LaRhPdIn2 (P4/nmm, #129) by r2SCAN => resistivity–mean free path product along the worst axis 25.2 ×10⁻¹⁶ Ω m²
HfZrO (P21/c, #14) by r2SCAN => ΔHf -1.94 eV atom⁻¹
PrErH2Cl4 (P-6m2), Pr vacancy, in equilibrium with the phases into which the crystal would decompose by r2SCAN+rVV10 with HSE06 band edges (remark: further charges may be stable) => energy of formation for net charge +1 with the electron chemical potential at the VBM 3.06 eV, energy of formation for net charge 0 with the electron chemical potential at the VBM 6.02 eV, energy of formation for net charge -1 with the electron chemical potential at the VBM 7.46 eV, energy of formation for net charge -2 with the electron chemical potential at the VBM 12.80 eV, energy of formation for net charge -3 with the electron chemical potential at the VBM 16.70 eV
HfZrBi (Pnma, #62) by r2SCAN => Hf-site Vzz 12.8 ×10²¹ V/m², EFG asymmetry parameter η at the Hf site 0.22, Hf quadrupolar coupling magnitude 1046 MHz, position of the highest-frequency peak in the hafnium NQR spectrum 223 MHz, Zr-site Vzz 6.69 ×10²¹ V/m², EFG asymmetry parameter η at the Zr site 0.98
Cu3POSe3 (Cm, #8), interstitial O, optimal growth conditions for forming the defect by r2SCAN with HSE06 band edges (remark: further charges may be stable) => energy of formation for net charge 0 with the electron chemical potential at the VBM 1.60 eV, energy of formation for net charge -1 with the electron chemical potential at the VBM 3.21 eV, energy of formation for net charge -2 with the electron chemical potential at the VBM 4.45 eV
LaNi6Ga6 (Immm, #71) by r2SCAN => imaginary part of the interband dielectric function at 0.5 eV 71, imaginary part of the interband dielectric function at 0.75 eV 48, imaginary part of the interband dielectric function at 1 eV 46, imaginary part of the interband dielectric function at 1.25 eV 31, imaginary part of the interband dielectric function at 1.5 eV 25, imaginary part of the interband dielectric function at 2 eV 15
MgCdS2 (Pna21), (100) surface, 7.1 Å film by HSEsol (remark: doubtful: it includes the strain energy of another functional's geometry) => surface energy per unit area 0.49 J m⁻²
Sr2AgAuCu2Si4 (C222) by vdW-DF3-opt2 => cell volume per atom 18.6 Å³/atom
ordered Cd0.2Zn0.8S (P3m1, #156) by r2SCAN => maximum Pockels coefficient r_max 2.12 pm/V, largest product of the cubed refractive index and the Pockels coefficient 27.8 pm/V, maximum electro-optic figure of merit n³r/ε (ε along the field) 3.14 pm/V
Al2Si2O7 (C2/m, #12), p-type carriers by HSE06 with spin–orbit coupling => absolute Seebeck coefficient S(T = 300 K) at doping level N = 1e+18 cm⁻³ 764 μV/K, absolute Seebeck coefficient S(T = 300 K) at doping level N = 1e+19 cm⁻³ 566 μV/K, absolute Seebeck coefficient S(T = 300 K) at doping level N = 1e+20 cm⁻³ 370 μV/K, absolute Seebeck coefficient S(T = 300 K) at doping level N = 1e+21 cm⁻³ 188 μV/K
Li3MoO3F3 (R3, #146), under biaxial strain of +1% in the (0001) plane by HSE06+BSE => lowest direct exciton binding energy 2.992 eV, EX (lowest bright state) 4.060 eV, index of refraction n at a wavelength of 589 nm accounting for electron-hole attraction 1.795
CrPd (P4/mmm) by PET-OMat-S (machine-learned potential) => bulk elastic modulus 151 GPa
InGeTe3 (P-31m, #162), under biaxial strain of +1% in the (0001) plane, other dimensions fixed by HSE06 => calculated minimum direct band gap 1.124 eV
CoNi2Ga3 (P4/mmm), at 2 GPa by PBEsol (remark: without LO-TO splitting) => highest-frequency Γ mode without LO–TO splitting 243 cm⁻¹
Cs2U3HfO12 (R-3m, #166) by r2SCAN => calculated band gap 2.08 eV
Ba2MgCu3Sn4 (P-4m2, #115) by r2SCAN => volume-normalised absorption cross-section of a small spherical particle in water over 400–700 nm 19 μm²/μm³, volume-normalised absorption cross-section of a small spherical particle in water over 700–1350 nm 8.9 μm²/μm³
YNi4Cd (F-43m) by r2SCAN => reflectance at 450 nm 45 %, reflectance at 550 nm 60 %, reflectance at 633 nm 67 %, reflectance at 650 nm 68 %
Ca6Co2Sn7 (C2/m, #12) by r2SCAN => Fermi-level DOS projected onto Ca 3d orbitals (per eV per Ca atom) 0.18, Fermi-level DOS projected onto Co 3d orbitals (per eV per Co atom) 0.36, Fermi-level DOS projected onto Sn 5s orbitals (per eV per Sn atom) 0.020, Fermi-level DOS projected onto Sn 5p orbitals (per eV per Sn atom) 0.25
RbUBr5 (C2/c, #15) by r2SCAN+U shifted to the HSE06 gap => refractive index at 589 nm at 13° to the c axis 1.75, n (E ∥ b, λ = 589 nm) 1.81, n(589 nm) at 37° from the a axis 1.83
BaSr2O3 (Immm, #71), N at the O position, 4j site at (0.5, 0, 0.18) by r2SCAN with HSE06 band edges => emission linewidth at room temperature for hole capture by the -1 charge state 0.53 eV
AlC3NH8Cl2 (P-1, #2) by r2SCAN+rVV10 => Bader partial charge averaged over N sites -1.62 e, Bader partial charge averaged over H sites 0.03 e, Bader partial charge averaged over Al sites 2.46 e, Bader partial charge averaged over C sites 0.18 e, Bader partial charge averaged over Cl sites -0.82 e
Pt7In3 (C2/m, #12) by r2SCAN => bulk elastic modulus 203 GPa
fluorite CaF2, Na at the Ca position neighboring a Ca vacancy by HSE06 (remark: Na_Ca–v_Ca(-3) may not be converged) => total magnetic moment in charge state -3 0 Bohr magnetons
Hf2PtPd (P4/mmm, #123) by r2SCAN+rVV10 => cell volume per atom 17.9 Å³/atom